Calculated properties

RbAg2Hg2F7 (Immm)
functional: r²SCAN
m_h* (∥ b): 0.84 m₀
hole mass along the a-axis: 3.3 m₀

SrBi2SnS6 (R3)
functional: r2SCAN+rVV10
hole effective mass m_h* in the (001) plane: 0.80 m₀
m_h* (∥ c): 0.64 m₀

Cu2FeScO4 (P-3m1)
functional: r2SCAN+U
hole effective mass m_h* in the (001) plane: 2.7 m₀
m_h* (∥ c): 32 m₀

Na2Ti2As2O (I4/mmm)
functional: r²SCAN
hole effective mass m_h* in the (001) plane: 0.93 m₀
m_h* (∥ c): 4.5 m₀

Li4Sc3PuS8 (R-3m)
functional: r²SCAN
hole effective mass m_h* in the (001) plane: 4.6 m₀

K2OsCOBr5 (Pnma)
functional: r2SCAN+rVV10
m_h* (∥ c): 1.4 m₀
hole mass along the a-axis: 6.8 m₀
m_h* (∥ b): 18 m₀

CsK2BO3 (Pmmn)
functional: r²SCAN
hole mass along the a-axis: 2.6 m₀
m_h* (∥ c): 8.4 m₀
m_h* (∥ b): 8.6 m₀

NaLi3Pb2O6 (C2/m)
functional: r²SCAN
m* of holes at 2° from the normal to (100): 2.1 m₀
hole band mass in a direction inclined at 2° to [001]: 3.1 m₀
m_h* (∥ b): 5.0 m₀